Simulation summary

compound  symmetry  method  result
ordered Ge0.25Sn0.75  P2/m  optB88-vdW  volume of the unit cell 267.4 Å³; number of atoms in the cell 8; volume per atom 33.43 Å³
TiRuOsSi  F-43m  r2SCAN meta-GGA  volume of the unit cell 214.1 Å³; number of atoms in the cell 16
Ba2ZnO2F2  I4/mmm  r2SCAN meta-GGA  volume of the unit cell (14 atoms) 229.6 Å³
Ni2HfZrS6  R3  r²SCAN+rVV10  volume of the unit cell (hexagonal axes, 30 atoms) 563.1 Å³